Simulation summary

Fe<sub>5</sub>Co<sub>4</sub> intermetallic [I4/mmm] / r²SCAN / magnetic moment: 21.49 μB per formula unit